formula, symmetry, functional, remark, result
O8 Ta2 W1, Cmmm, r²SCAN, -, unit cell volume (22 atoms) 259.6 Å³
Al5 Co1 Ta1 Ti1, P4/mmm, HSE06, not the ground state, unit cell volume (8 atoms) 124.2 Å³; volume per atom 15.53 Å³